First-principles data

[PBEsol] Hf2IrSi2(100) surface (space group Immm, orthorhombic), 5.6 Å film: work function = 4.4 eV